Computed values

Within r²SCAN, copper germanium sulfide (Cu₂GeS₃) [Imm2, orthorhombic] is found to have a lowest optical phonon at the zone centre (negative if imaginary) of 68.53 cm⁻¹.